Simulation summary

* LuY₇O₁₂ [I2₁2₁2₁, #24]: HSE06 theoretical least direct gap 5.64 eV, theoretical band gap with spin-orbit coupling 5.59 eV, theoretical least direct gap with spin-orbit coupling 5.62 eV